hexagonal Mo2GaB (P6_3/mmc, No. 194)
functional: r2SCAN
wavelength of the reflectance dip: 580 nm
R_min at the reflectivity dip: 42 %

tetragonal NdCu4Al8 (I4/mmm, No. 139)
functional: r2SCAN
wavelength of the reflectance dip: 600 nm
R_min at the reflectivity dip: 62 %

monoclinic RbPbMoO5 (C2/c, No. 15)
functional: r2SCAN
wavelength of the reflectance dip: 570 nm
R_min at the reflectivity dip: 9 %

cubic V2WRu (Fm-3m, No. 225)
functional: r2SCAN
wavelength of the reflectance dip: 670 nm
R_min at the reflectivity dip: 61 %

tetragonal LaY3Al4 (P4/mmm, No. 123)
functional: r2SCAN
wavelength of the reflectance dip: 500 nm
R_min at the reflectivity dip: 59 %

orthorhombic Sr2InN (Cmcm, No. 63)
functional: r2SCAN+rVV10
wavelength of the reflectance dip: 570 nm
R_min at the reflectivity dip: 35 %

monoclinic Y4PtAsTe2 (P2/m, No. 10)
functional: r2SCAN+rVV10
wavelength of the reflectance dip: 710 nm
R_min at the reflectivity dip: 19 %

orthorhombic MgAg2 (Cmcm, No. 63)
functional: r2SCAN
wavelength of the reflectance dip: 410 nm
R_min at the reflectivity dip: 53 %

tetragonal InGaSn6 (P4/mmm, No. 123)
functional: r2SCAN
wavelength of the reflectance dip: 690 nm
R_min at the reflectivity dip: 82 %

rhombohedral Hf2V3Ni (R-3m, No. 166)
functional: r2SCAN
wavelength of the reflectance dip: 430 nm
R_min at the reflectivity dip: 50 %

orthorhombic Zr2CuAs (Amm2, No. 38)
functional: r2SCAN
wavelength of the reflectance dip: 700 nm
R_min at the reflectivity dip: 42 %

hexagonal zirconium(III) nitride (ZrN) (P6_3/mmc, No. 194)
functional: r2SCAN
wavelength of the reflectance dip: 450 nm
R_min at the reflectivity dip: 30 %